Zr6ZnIn [Pm-3, #200] by DFT (r2SCAN) → energy of formation -0.2 eV per atom
BaAl2Cd2 [I4/mmm, #139] by DFT (PBEsol) → energy of formation -0.2 eV per atom